Formula  Theory  Remark  Computed slab Eg [eV]
amorphous SiO2/largely crystalline HfO2 with an oxide layer whose cations are 75% Lu and 25% Dy  r2SCAN with HSE06's opening  a learned potential made the glass; 4f levels left out  4.972